## Nb3GaC2 in P63/mmc, (0001) surface
RPA, on RPBE's structures results
E_ads^RPA(CO): -2.13 eV

## HfN2Sc (110) surface in P4/mmm, sites: 2
RPA, on RPBE's structures results
E_ads^RPA(CO): -0.45 eV